DFT results

PET-OMAD-S (machine-learned potential) run on SrGaSnH (P3m1) finished: cell volume = 84.61 Å³, number of formula units Z = 1
r2SCAN+rVV10 run on Sc4Sb3Te (Cmmm) finished: unit cell volume = 402.1 Å³, number of formula units Z = 2, volume per atom = 25.13 Å³
PBEsol run on AgAuIn2S4 (I-4) finished: volume of the conventional unit cell (Z = 2) = 379.5 Å³
r2SCAN run on NbRuP (Pnma) finished: volume of the conventional unit cell = 169.0 Å³, number of atoms in the cell = 12
PBE run on rock-salt HfN finished: cell volume = 93.71 Å³, number of formula units Z = 4
PBEsol run on CrAg8 (I4/mmm) finished: unit cell volume (18 atoms) = 297.7 Å³
PBE run on ZnSiP2 (Fdd2) finished: unit-cell volume = 619.8 Å³, number of formula units Z = 8
PW91 run on Zn3SSeTe (P3m1) finished: unit cell volume (Z = 1) = 146.0 Å³, volume per atom = 24.33 Å³